DFT results

PET-OMat-S (machine-learned potential) gives CoV3P4 in Pm a cell volume per atom of 13.0 Å³ per atom.